Calculated properties

formula & symmetry & system & method & result & measured \\
\hline
Cd4Te3S & Cm & - & DFT-PBEsol & atomic volume 32 Å3/atom & - \\
hexagonal boron nitride (BN) & P-6m2, No. 187 & nanosheet, 1 layer & DFT (LDA) & cleavage energy 0.2 J/m2 & - \\
rhombohedral Be3TaBO7 & R3m, No. 160 & - & DFT-r2SCAN & total (electronic + ionic) dielectric constant 11 & - \\
B2NAs & P-4m2 & -3% uniaxial strain along [110] & DFT-PBE & E_strain 9.059 meV per atom; applied uniaxial stress (σ > 0 for tension) -9.947 GPa & - \\
orthorhombic PbHg(SCN)4 & I222, No. 23 & - & DFT-HSE06 & theoretical Eg^dir 3.30 eV & - \\
cubic Ta-Tc-Rh compound Ta2TcRh & Fm-3m, No. 225 & - & DFT-r2SCAN & max. atomic moment 0.50 μB; Js 0.00 T; magnitude of the spin polarisation of the Fermi-level density of states 0.0 %; E(lowest non-FM order) − E(FM) -15 meV per magnetic atom & - \\
Ba2HfReO6 & P4/mmm & - & DFT-HSE06 & formation enthalpy -2.8 eV atom⁻¹ & - \\
orthorhombic indium gallium fluoride (InGaF4) & Cmcm, No. 63 & - & HSE06, on the structure from r2SCAN, of the electrons alone, at long wavelengths & Δn (HSE06) 0.146; n_HSE06 1.698 & - \\
rhombohedral indium aluminum oxide (InAlO3) & R3m, No. 160 & +1.2% biaxial strain in the (0001) plane & PW91 & electron effective mass 0.24 mₑ & - \\
orthorhombic cesium lutetium cadmium telluride (CsLuCdTe3) & Cmcm, No. 63 & - & DFT-PBE & density 5.79 g/cc; signed distance to the hull of all other phases (positive above) -8 meV per atom; E_coh 3.19 eV atom⁻¹ & density 6.106 g/cm³ (orthorhombic, X-ray density) \\
orthorhombic calcium titanium sulfide (Ca2TiS4) & Cmmm, No. 65 & - & DFT-r2SCAN & theoretical Eg^dir 0.99 eV & - \\
SeO2 & Ama2 & - & r2SCAN+rVV10 & magnetization M 0.0 μ_B/atom & - \\
tetragonal lutetium molybdenum fluoride (LuMoF5) & P4/m, No. 83 & - & r2SCAN+U & density 4.09 g/cc; signed distance to the hull of all other phases (positive above) 193 meV per atom & - \\
Ca2BN2(N3) & C2/m & - & DFT-r2SCAN & density 2.18 g/cc; E_coh 5.13 eV atom⁻¹ & - \\
KRh2As2 & I4/mmm & - & isotropic Eliashberg theory in PBEsol & superconducting critical temperature Tc from the isotropic Eliashberg equations 0.0 K & - \\
α-beryllia & - & at 10 GPa & DFT-PBEsol & theoretical band gap 8.0 eV & BeO (P63mc) at ambient pressure: band gap 10.6 eV \\